Calculated properties

| Formula | Symmetry | Theory | Remark | Energy relative to the composition-weighted average of BaMgAsH and BaMgSbH in their P3m1 forms [meV atom⁻¹] |
|---|---|---|---|---|
| Ba3Mg3SbAs2H3 | R3, no. 146 | HSE06 | doubtful: it includes the strain energy of another functional's geometry | 3.523 |